Sr4SeS3 in C2/m by r2SCAN+rVV10 → isochoric heat capacity C_V at T = 50 K 62.4 J/(mol K), isochoric heat capacity C_V at T = 100 K 135.2 J/(mol K), isochoric heat capacity C_V at T = 200 K 179.2 J/(mol K), isochoric heat capacity C_V at T = 298 K 189.6 J/(mol K), isochoric heat capacity C_V at T = 600 K 196.8 J/(mol K), isochoric heat capacity C_V at T = 1000 K 198.4 J/(mol K)
GdNHBr in No. 186 by r2SCAN+rVV10 → isochoric heat capacity C_V at T = 50 K 25.2 J/(mol K), isochoric heat capacity C_V at T = 100 K 43.6 J/(mol K), isochoric heat capacity C_V at T = 200 K 63.6 J/(mol K), isochoric heat capacity C_V at T = 298 K 74.8 J/(mol K), isochoric heat capacity C_V at T = 600 K 86.4 J/(mol K), isochoric heat capacity C_V at T = 1000 K 91.2 J/(mol K)
MnBaP₂O₇ in No. 14 by r2SCAN+U → isochoric heat capacity C_V at T = 50 K 41 J/(mol K), isochoric heat capacity C_V at T = 100 K 89 J/(mol K), isochoric heat capacity C_V at T = 200 K 148 J/(mol K), isochoric heat capacity C_V at T = 298 K 186 J/(mol K), isochoric heat capacity C_V at T = 600 K 239 J/(mol K), isochoric heat capacity C_V at T = 1000 K 260 J/(mol K)
TcFr₂Cl₆ in No. 225 by r2SCAN+rVV10 → isochoric heat capacity C_V at T = 50 K 94.5 J/(mol K), isochoric heat capacity C_V at T = 100 K 153.9 J/(mol K), isochoric heat capacity C_V at T = 200 K 198.9 J/(mol K), isochoric heat capacity C_V at T = 298 K 211.5 J/(mol K), isochoric heat capacity C_V at T = 600 K 221.4 J/(mol K), isochoric heat capacity C_V at T = 1000 K 223.2 J/(mol K)
CaSrO₂ in No. 123 by r²SCAN → isochoric heat capacity C_V at T = 50 K 14.0 J/(mol K), isochoric heat capacity C_V at T = 100 K 44.4 J/(mol K), isochoric heat capacity C_V at T = 200 K 76.0 J/(mol K), isochoric heat capacity C_V at T = 298 K 87.6 J/(mol K), isochoric heat capacity C_V at T = 600 K 96.4 J/(mol K), isochoric heat capacity C_V at T = 1000 K 98.4 J/(mol K)
PaS₂I in No. 59 by r2SCAN+rVV10 → isochoric heat capacity C_V at T = 50 K 34.4 J/(mol K), isochoric heat capacity C_V at T = 100 K 62.4 J/(mol K), isochoric heat capacity C_V at T = 200 K 86.4 J/(mol K), isochoric heat capacity C_V at T = 298 K 93.2 J/(mol K), isochoric heat capacity C_V at T = 600 K 98.0 J/(mol K), isochoric heat capacity C_V at T = 1000 K 99.2 J/(mol K)
CuTi₂ in No. 139 by r²SCAN → isochoric heat capacity C_V at T = 50 K 16.8 J/(mol K), isochoric heat capacity C_V at T = 100 K 42.3 J/(mol K), isochoric heat capacity C_V at T = 200 K 63.3 J/(mol K), isochoric heat capacity C_V at T = 298 K 69.3 J/(mol K), isochoric heat capacity C_V at T = 600 K 73.5 J/(mol K), isochoric heat capacity C_V at T = 1000 K 74.4 J/(mol K)
GaPdLi₂ in No. 216 by r²SCAN → isochoric heat capacity C_V at T = 50 K 23.6 J/(mol K), isochoric heat capacity C_V at T = 100 K 48.8 J/(mol K), isochoric heat capacity C_V at T = 200 K 76.8 J/(mol K), isochoric heat capacity C_V at T = 298 K 87.6 J/(mol K), isochoric heat capacity C_V at T = 600 K 96.4 J/(mol K), isochoric heat capacity C_V at T = 1000 K 98.4 J/(mol K)
FeOsO4 in I41md by r2SCAN+U → isochoric heat capacity C_V at T = 50 K 12.0 J/(mol K), isochoric heat capacity C_V at T = 100 K 39.6 J/(mol K), isochoric heat capacity C_V at T = 200 K 85.8 J/(mol K), isochoric heat capacity C_V at T = 298 K 111.0 J/(mol K), isochoric heat capacity C_V at T = 600 K 137.4 J/(mol K), isochoric heat capacity C_V at T = 1000 K 145.2 J/(mol K)
CrV(PO4)2F2 in P-1 by r2SCAN+U → isochoric heat capacity C_V at T = 50 K 24 J/(mol K), isochoric heat capacity C_V at T = 100 K 81 J/(mol K), isochoric heat capacity C_V at T = 200 K 175 J/(mol K), isochoric heat capacity C_V at T = 298 K 231 J/(mol K), isochoric heat capacity C_V at T = 600 K 305 J/(mol K), isochoric heat capacity C_V at T = 1000 K 332 J/(mol K)
GaIn₃O₆ in No. 148 by r²SCAN → isochoric heat capacity C_V at T = 50 K 26 J/(mol K), isochoric heat capacity C_V at T = 100 K 78 J/(mol K), isochoric heat capacity C_V at T = 200 K 156 J/(mol K), isochoric heat capacity C_V at T = 298 K 196 J/(mol K), isochoric heat capacity C_V at T = 600 K 233 J/(mol K), isochoric heat capacity C_V at T = 1000 K 243 J/(mol K)
MoSrN₃ in No. 1 by r²SCAN → isochoric heat capacity C_V at T = 50 K 17.0 J/(mol K), isochoric heat capacity C_V at T = 100 K 42.5 J/(mol K), isochoric heat capacity C_V at T = 200 K 75.0 J/(mol K), isochoric heat capacity C_V at T = 298 K 93.0 J/(mol K), isochoric heat capacity C_V at T = 600 K 113.5 J/(mol K), isochoric heat capacity C_V at T = 1000 K 120.5 J/(mol K)
RuMnBi₂O₈ in No. 65 by r2SCAN+U → isochoric heat capacity C_V at T = 50 K 40 J/(mol K), isochoric heat capacity C_V at T = 100 K 106 J/(mol K), isochoric heat capacity C_V at T = 200 K 198 J/(mol K), isochoric heat capacity C_V at T = 298 K 242 J/(mol K), isochoric heat capacity C_V at T = 600 K 283 J/(mol K), isochoric heat capacity C_V at T = 1000 K 293 J/(mol K)
Sr2(O2)F2 in C2/m by r²SCAN → isochoric heat capacity C_V at T = 50 K 24.0 J/(mol K), isochoric heat capacity C_V at T = 100 K 70.8 J/(mol K), isochoric heat capacity C_V at T = 200 K 115.2 J/(mol K), isochoric heat capacity C_V at T = 298 K 130.2 J/(mol K), isochoric heat capacity C_V at T = 600 K 143.4 J/(mol K), isochoric heat capacity C_V at T = 1000 K 147.6 J/(mol K)
Lu₂CoS₂O₁₄Te₂ in No. 2 by r2SCAN+U → isochoric heat capacity C_V at T = 50 K 80 J/(mol K), isochoric heat capacity C_V at T = 100 K 178 J/(mol K), isochoric heat capacity C_V at T = 200 K 298 J/(mol K), isochoric heat capacity C_V at T = 298 K 370 J/(mol K), isochoric heat capacity C_V at T = 600 K 464 J/(mol K), isochoric heat capacity C_V at T = 1000 K 500 J/(mol K)
Al₂K₂Sb₂O₇ in No. 164 by r²SCAN → isochoric heat capacity C_V at T = 50 K 68 J/(mol K), isochoric heat capacity C_V at T = 100 K 131 J/(mol K), isochoric heat capacity C_V at T = 200 K 203 J/(mol K), isochoric heat capacity C_V at T = 298 K 246 J/(mol K), isochoric heat capacity C_V at T = 600 K 298 J/(mol K), isochoric heat capacity C_V at T = 1000 K 313 J/(mol K)
Ruddlesden–Popper TiPrNaO₄ by r²SCAN → isochoric heat capacity C_V at T = 50 K 27.3 J/(mol K), isochoric heat capacity C_V at T = 100 K 67.9 J/(mol K), isochoric heat capacity C_V at T = 200 K 116.9 J/(mol K), isochoric heat capacity C_V at T = 298 K 140.0 J/(mol K), isochoric heat capacity C_V at T = 600 K 163.8 J/(mol K), isochoric heat capacity C_V at T = 1000 K 170.1 J/(mol K)
VSF₃ in No. 14 by r2SCAN+U → isochoric heat capacity C_V at T = 50 K 22.0 J/(mol K), isochoric heat capacity C_V at T = 100 K 54.0 J/(mol K), isochoric heat capacity C_V at T = 200 K 88.5 J/(mol K), isochoric heat capacity C_V at T = 298 K 104.0 J/(mol K), isochoric heat capacity C_V at T = 600 K 118.5 J/(mol K), isochoric heat capacity C_V at T = 1000 K 122.5 J/(mol K)
Na₂Zn(SeO₄)₂·2H₂O in No. 2 by r²SCAN → isochoric heat capacity C_V at T = 50 K 65 J/(mol K), isochoric heat capacity C_V at T = 100 K 148 J/(mol K), isochoric heat capacity C_V at T = 200 K 249 J/(mol K), isochoric heat capacity C_V at T = 298 K 308 J/(mol K), isochoric heat capacity C_V at T = 600 K 388 J/(mol K), isochoric heat capacity C_V at T = 1000 K 424 J/(mol K)
PrKO₂ in No. 166 by r²SCAN → isochoric heat capacity C_V at T = 50 K 20.4 J/(mol K), isochoric heat capacity C_V at T = 100 K 48.4 J/(mol K), isochoric heat capacity C_V at T = 200 K 77.6 J/(mol K), isochoric heat capacity C_V at T = 298 K 88.4 J/(mol K), isochoric heat capacity C_V at T = 600 K 96.8 J/(mol K), isochoric heat capacity C_V at T = 1000 K 98.8 J/(mol K)
La₂LiRbSe₄ in No. 63 by r2SCAN+rVV10 → isochoric heat capacity C_V at T = 50 K 85.6 J/(mol K), isochoric heat capacity C_V at T = 100 K 144.8 J/(mol K), isochoric heat capacity C_V at T = 200 K 180.0 J/(mol K), isochoric heat capacity C_V at T = 298 K 189.6 J/(mol K), isochoric heat capacity C_V at T = 600 K 196.8 J/(mol K), isochoric heat capacity C_V at T = 1000 K 198.4 J/(mol K)
WMnSr₂O₆ in No. 14 by r2SCAN+U → isochoric heat capacity C_V at T = 50 K 42 J/(mol K), isochoric heat capacity C_V at T = 100 K 101 J/(mol K), isochoric heat capacity C_V at T = 200 K 169 J/(mol K), isochoric heat capacity C_V at T = 298 K 202 J/(mol K), isochoric heat capacity C_V at T = 600 K 235 J/(mol K), isochoric heat capacity C_V at T = 1000 K 244 J/(mol K)
HgCdO2 in C2/m by r²SCAN → isochoric heat capacity C_V at T = 50 K 30.0 J/(mol K), isochoric heat capacity C_V at T = 100 K 51.2 J/(mol K), isochoric heat capacity C_V at T = 200 K 74.4 J/(mol K), isochoric heat capacity C_V at T = 298 K 85.2 J/(mol K), isochoric heat capacity C_V at T = 600 K 95.2 J/(mol K), isochoric heat capacity C_V at T = 1000 K 98.0 J/(mol K)
B19 PtV in No. 51 by r²SCAN → isochoric heat capacity C_V at T = 50 K 12.0 J/(mol K), isochoric heat capacity C_V at T = 100 K 30.2 J/(mol K), isochoric heat capacity C_V at T = 200 K 43.2 J/(mol K), isochoric heat capacity C_V at T = 298 K 46.6 J/(mol K), isochoric heat capacity C_V at T = 600 K 49.0 J/(mol K), isochoric heat capacity C_V at T = 1000 K 49.6 J/(mol K)
ZnO (zinc oxide) in No. 160 by r²SCAN → isochoric heat capacity C_V at T = 50 K 8.0 J/(mol K), isochoric heat capacity C_V at T = 100 K 18.0 J/(mol K), isochoric heat capacity C_V at T = 200 K 32.4 J/(mol K), isochoric heat capacity C_V at T = 298 K 39.8 J/(mol K), isochoric heat capacity C_V at T = 600 K 47.0 J/(mol K), isochoric heat capacity C_V at T = 1000 K 48.8 J/(mol K) [lab value: ZnO (wurtzite, P63mc): heat capacity 40.2 J/(mol K) (298 K)]
Fe2Sc2O7 in Fd-3m by r2SCAN+U → isochoric heat capacity C_V at T = 50 K 26 J/(mol K), isochoric heat capacity C_V at T = 100 K 86 J/(mol K), isochoric heat capacity C_V at T = 200 K 174 J/(mol K), isochoric heat capacity C_V at T = 298 K 217 J/(mol K), isochoric heat capacity C_V at T = 600 K 257 J/(mol K), isochoric heat capacity C_V at T = 1000 K 268 J/(mol K)
NiPr₂O₄ in No. 138 by r2SCAN+U → isochoric heat capacity C_V at T = 50 K 27.3 J/(mol K), isochoric heat capacity C_V at T = 100 K 70.0 J/(mol K), isochoric heat capacity C_V at T = 200 K 122.5 J/(mol K), isochoric heat capacity C_V at T = 298 K 144.9 J/(mol K), isochoric heat capacity C_V at T = 600 K 165.9 J/(mol K), isochoric heat capacity C_V at T = 1000 K 171.5 J/(mol K)
In₇Te₁₀ in No. 155 by r2SCAN+rVV10 → isochoric heat capacity C_V at T = 50 K 226 J/(mol K), isochoric heat capacity C_V at T = 100 K 342 J/(mol K), isochoric heat capacity C_V at T = 200 K 400 J/(mol K), isochoric heat capacity C_V at T = 298 K 413 J/(mol K), isochoric heat capacity C_V at T = 600 K 422 J/(mol K), isochoric heat capacity C_V at T = 1000 K 423 J/(mol K)
Mn₃(BO₃)₂ (manganese orthoborate) in No. 58 by r2SCAN+U → isochoric heat capacity C_V at T = 50 K 25 J/(mol K), isochoric heat capacity C_V at T = 100 K 79 J/(mol K), isochoric heat capacity C_V at T = 200 K 148 J/(mol K), isochoric heat capacity C_V at T = 298 K 186 J/(mol K), isochoric heat capacity C_V at T = 600 K 239 J/(mol K), isochoric heat capacity C_V at T = 1000 K 260 J/(mol K)
Hg-1212 (Hg-1212) (Ba2CaCu2HgO6) by r²SCAN → isochoric heat capacity C_V at T = 50 K 65 J/(mol K), isochoric heat capacity C_V at T = 100 K 142 J/(mol K), isochoric heat capacity C_V at T = 200 K 222 J/(mol K), isochoric heat capacity C_V at T = 298 K 257 J/(mol K), isochoric heat capacity C_V at T = 600 K 287 J/(mol K), isochoric heat capacity C_V at T = 1000 K 295 J/(mol K)
Na₃TiCl₆ (sodium hexachlorotitanate(III)) in No. 14 by r2SCAN+U → isochoric heat capacity C_V at T = 50 K 86 J/(mol K), isochoric heat capacity C_V at T = 100 K 167 J/(mol K), isochoric heat capacity C_V at T = 200 K 221 J/(mol K), isochoric heat capacity C_V at T = 298 K 236 J/(mol K), isochoric heat capacity C_V at T = 600 K 246 J/(mol K), isochoric heat capacity C_V at T = 1000 K 248 J/(mol K)
KCa₁₂Si₄O₂₆S₂F in No. 166 by r²SCAN → isochoric heat capacity C_V at T = 50 K 120 J/(mol K), isochoric heat capacity C_V at T = 100 K 354 J/(mol K), isochoric heat capacity C_V at T = 200 K 662 J/(mol K), isochoric heat capacity C_V at T = 298 K 828 J/(mol K), isochoric heat capacity C_V at T = 600 K 1030 J/(mol K), isochoric heat capacity C_V at T = 1000 K 1099 J/(mol K)